Calculations on Ba₂Mg₃GaGe₄ (barium magnesium gallium germanide) (No. 115) with r2SCAN yield a states at the Fermi level per eV per atom of its element (Ba 5d) of 0.12, a states at the Fermi level per eV per atom of its element (Ga 4s) of 0.19, a states at the Fermi level per eV per atom of its element (Ga 4p) of 0.17, a states at the Fermi level per eV per atom of its element (Ge 4s) of 0.035 and a states at the Fermi level per eV per atom of its element (Ge 4p) of 0.26. Calculations on Sr₂MnCu₃As₄ (strontium manganese copper arsenide) (No. 115) with r2SCAN yield a states at the Fermi level per eV per atom of its element (Sr 4d) of 0.070, a states at the Fermi level per eV per atom of its element (Mn 3d) of 0.050, a states at the Fermi level per eV per atom of its element (Cu 3d) of 0.084, a states at the Fermi level per eV per atom of its element (As 4s) of 0.022 and a states at the Fermi level per eV per atom of its element (As 4p) of 0.20. With r2SCAN+U, we obtain for Sr4CaFe5O15 (P4/m) a states at the Fermi level per eV per atom of its element (Sr 4d) of 0.002, a states at the Fermi level per eV per atom of its element (Ca 3d) of 0.001, a states at the Fermi level per eV per atom of its element (Fe 3d) of 0.10 and a states at the Fermi level per eV per atom of its element (O 2p) of 0.12. Calculations on Hf3SnC2 (P63/mmc) with r2SCAN yield a states at the Fermi level per eV per atom of its element (Hf 5d) of 0.39, a states at the Fermi level per eV per atom of its element (Sn 5s) of 0.020, a states at the Fermi level per eV per atom of its element (Sn 5p) of 0.17 and a states at the Fermi level per eV per atom of its element (C 2p) of 0.057. With r2SCAN, we obtain for Mg₂Ag₅Ga₂ intermetallic (No. 15) a states at the Fermi level per eV per atom of its element (Ag 4d) of 0.041, a states at the Fermi level per eV per atom of its element (Ga 4s) of 0.069 and a states at the Fermi level per eV per atom of its element (Ga 4p) of 0.47. Calculations on CaMg4Zn (Pmma) with r2SCAN yield a states at the Fermi level per eV per atom of its element (Ca 3d) of 0.66 and a states at the Fermi level per eV per atom of its element (Zn 3d) of 0.004. With r2SCAN, we obtain for BaSr₄Pd intermetallic (No. 12) a states at the Fermi level per eV per atom of its element (Ba 5d) of 0.91, a states at the Fermi level per eV per atom of its element (Sr 4d) of 0.52 and a states at the Fermi level per eV per atom of its element (Pd 4d) of 0.071. Calculations on VMnAl intermetallic (No. 129) with r2SCAN yield a states at the Fermi level per eV per atom of its element (V 3d) of 0.70, a states at the Fermi level per eV per atom of its element (Mn 3d) of 0.59 and a states at the Fermi level per eV per atom of its element (Al 3p) of 0.24. With r2SCAN, we obtain for CoRhIrPt intermetallic (No. 99) a states at the Fermi level per eV per atom of its element (Co 3d) of 1.21, a states at the Fermi level per eV per atom of its element (Rh 4d) of 1.06, a states at the Fermi level per eV per atom of its element (Ir 5d) of 0.97 and a states at the Fermi level per eV per atom of its element (Pt 5d) of 0.60. With r2SCAN+rVV10, we obtain for Bi₂Cu₂InO₄S₂ (No. 139) a states at the Fermi level per eV per atom of its element (Bi 6s) of 0.025, a states at the Fermi level per eV per atom of its element (Bi 6p) of 0.018, a states at the Fermi level per eV per atom of its element (Cu 3d) of 0.51, a states at the Fermi level per eV per atom of its element (In 5s) of 0.00, a states at the Fermi level per eV per atom of its element (In 5p) of 0.001 and a states at the Fermi level per eV per atom of its element (O 2p) of 0.023. With r2SCAN, we obtain for TbNiSb₂ (terbium nickel antimonide) (No. 129) a states at the Fermi level per eV per atom of its element (Tb 5d) of 0.52, a states at the Fermi level per eV per atom of its element (Ni 3d) of 0.79, a states at the Fermi level per eV per atom of its element (Sb 5s) of 0.031 and a states at the Fermi level per eV per atom of its element (Sb 5p) of 0.37. With r2SCAN, we obtain for Ag₂Br₂F (No. 62) a states at the Fermi level per eV per atom of its element (Ag 4d) of 0.68, a states at the Fermi level per eV per atom of its element (Br 4p) of 0.77 and a states at the Fermi level per eV per atom of its element (F 2p) of 0.36. With r2SCAN, we obtain for CaCo3P2 (C2/m) a states at the Fermi level per eV per atom of its element (Ca 3d) of 0.18, a states at the Fermi level per eV per atom of its element (Co 3d) of 0.43 and a states at the Fermi level per eV per atom of its element (P 3p) of 0.17. With r2SCAN, we obtain for MnFeRu₂ intermetallic (No. 44) a states at the Fermi level per eV per atom of its element (Mn 3d) of 0.43, a states at the Fermi level per eV per atom of its element (Fe 3d) of 0.61 and a states at the Fermi level per eV per atom of its element (Ru 4d) of 0.91. With r2SCAN, we obtain for Y₃RhGe₃ (yttrium rhodium germanide) (No. 12) a states at the Fermi level per eV per atom of its element (Y 4d) of 0.54, a states at the Fermi level per eV per atom of its element (Rh 4d) of 0.61, a states at the Fermi level per eV per atom of its element (Ge 4s) of 0.012 and a states at the Fermi level per eV per atom of its element (Ge 4p) of 0.25. Calculations on VNi₁₂Sb₃ (vanadium nickel antimonide) (No. 123) with r2SCAN yield a states at the Fermi level per eV per atom of its element (V 3d) of 1.23, a states at the Fermi level per eV per atom of its element (Ni 3d) of 0.73, a states at the Fermi level per eV per atom of its element (Sb 5s) of 0.021 and a states at the Fermi level per eV per atom of its element (Sb 5p) of 0.52. With r2SCAN, we obtain for NiIr₄Ga₅ intermetallic (No. 123) a states at the Fermi level per eV per atom of its element (Ni 3d) of 0.75, a states at the Fermi level per eV per atom of its element (Ir 5d) of 0.41, a states at the Fermi level per eV per atom of its element (Ga 4s) of 0.061 and a states at the Fermi level per eV per atom of its element (Ga 4p) of 0.12. Calculations on NbCuGa intermetallic (No. 11) with r2SCAN yield a states at the Fermi level per eV per atom of its element (Nb 4d) of 0.75, a states at the Fermi level per eV per atom of its element (Cu 3d) of 0.096, a states at the Fermi level per eV per atom of its element (Ga 4s) of 0.032 and a states at the Fermi level per eV per atom of its element (Ga 4p) of 0.23. With r2SCAN, we obtain for Cu₃SeS (No. 40) a states at the Fermi level per eV per atom of its element (Cu 3d) of 0.38, a states at the Fermi level per eV per atom of its element (Se 4p) of 0.89 and a states at the Fermi level per eV per atom of its element (S 3p) of 0.34. With r2SCAN, we obtain for ScNiPtGa intermetallic (No. 164) a states at the Fermi level per eV per atom of its element (Sc 3d) of 0.61, a states at the Fermi level per eV per atom of its element (Ni 3d) of 0.54, a states at the Fermi level per eV per atom of its element (Pt 5d) of 0.17, a states at the Fermi level per eV per atom of its element (Ga 4s) of 0.037 and a states at the Fermi level per eV per atom of its element (Ga 4p) of 0.63. With r2SCAN, we obtain for La₂Ni₂Ga intermetallic (No. 65) a states at the Fermi level per eV per atom of its element (La 5d) of 0.61, a states at the Fermi level per eV per atom of its element (La 4f) of 0.085, a states at the Fermi level per eV per atom of its element (Ni 3d) of 0.35, a states at the Fermi level per eV per atom of its element (Ga 4s) of 0.036 and a states at the Fermi level per eV per atom of its element (Ga 4p) of 0.52. Calculations on Zr2TaZn (Pmmm) with r2SCAN yield a states at the Fermi level per eV per atom of its element (Zr 4d) of 0.85, a states at the Fermi level per eV per atom of its element (Ta 5d) of 0.89 and a states at the Fermi level per eV per atom of its element (Zn 3d) of 0.014. Calculations on Nb₃BP (No. 63) with r2SCAN yield a states at the Fermi level per eV per atom of its element (Nb 4d) of 0.65, a states at the Fermi level per eV per atom of its element (B 2p) of 0.14 and a states at the Fermi level per eV per atom of its element (P 3p) of 0.085. With r2SCAN, we obtain for HfZrSi (hafnium zirconium silicide) (No. 69) a states at the Fermi level per eV per atom of its element (Hf 5d) of 0.58, a states at the Fermi level per eV per atom of its element (Zr 4d) of 0.48 and a states at the Fermi level per eV per atom of its element (Si 3p) of 0.089. With r2SCAN, we obtain for TiNbFe₂ intermetallic (No. 123) a states at the Fermi level per eV per atom of its element (Ti 3d) of 0.43, a states at the Fermi level per eV per atom of its element (Nb 4d) of 0.70 and a states at the Fermi level per eV per atom of its element (Fe 3d) of 0.90. Calculations on NbW₂ intermetallic (No. 139) with r2SCAN yield a states at the Fermi level per eV per atom of its element (Nb 4d) of 0.31 and a states at the Fermi level per eV per atom of its element (W 5d) of 0.24. Calculations on ScHf3V8 (Cm) with r2SCAN yield a states at the Fermi level per eV per atom of its element (Sc 3d) of 1.09, a states at the Fermi level per eV per atom of its element (Hf 5d) of 1.07 and a states at the Fermi level per eV per atom of its element (V 3d) of 0.95. Calculations on CaMg₆Zn₂ intermetallic (No. 123) with r2SCAN yield a states at the Fermi level per eV per atom of its element (Ca 3d) of 0.60 and a states at the Fermi level per eV per atom of its element (Zn 3d) of 0.005. Calculations on Ca₃Fe₂Ge₇ (calcium iron germanide) (No. 65) with r2SCAN yield a states at the Fermi level per eV per atom of its element (Ca 3d) of 0.26, a states at the Fermi level per eV per atom of its element (Fe 3d) of 1.14, a states at the Fermi level per eV per atom of its element (Ge 4s) of 0.059 and a states at the Fermi level per eV per atom of its element (Ge 4p) of 0.34. Calculations on Sc₃Hf₄NbN₈ (scandium hafnium niobium nitride) (No. 166) with r2SCAN yield a states at the Fermi level per eV per atom of its element (Sc 3d) of 0.32, a states at the Fermi level per eV per atom of its element (Hf 5d) of 0.30, a states at the Fermi level per eV per atom of its element (Nb 4d) of 1.09 and a states at the Fermi level per eV per atom of its element (N 2p) of 0.084. Calculations on Sc6Pd5Au (Cmmm) with r2SCAN yield a states at the Fermi level per eV per atom of its element (Sc 3d) of 0.70, a states at the Fermi level per eV per atom of its element (Pd 4d) of 0.19 and a states at the Fermi level per eV per atom of its element (Au 5d) of 0.10. Calculations on MnPd₄Zn intermetallic (No. 12) with r2SCAN yield a states at the Fermi level per eV per atom of its element (Mn 3d) of 0.16, a states at the Fermi level per eV per atom of its element (Pd 4d) of 0.23 and a states at the Fermi level per eV per atom of its element (Zn 3d) of 0.007.